DFT results

At the CHGNet 0.3.0 (machine-learned potential) level, vacancy-ordered double perovskite cesium hexabromotellurate(IV) (Fm-3m, No. 225) shows a longitudinal speed of sound in a polycrystal of 1.530 km/s, a transverse speed of sound in a polycrystal of 0.611 km/s and an elastic Debye temperature of 60.27 K. According to full matrix elements in PBEsol, on HSE06's bands, AgZn2InS4 (I-42m) has an electron mobility from full matrix elements of 490 cm²/(V s). According to r2SCAN meta-GGA, SrNi2P4 (Fddd, No. 70) has a reflectance (450 nm) of 40 %, a reflectance (550 nm) of 40 %, a reflectance (633 nm) of 40 % and a reflectance (650 nm) of 40 %. At the HSE06 hybrid DFT level, Cd2GeSiBi4 (I-4, No. 82) shows a formation energy of 0.15 eV per atom.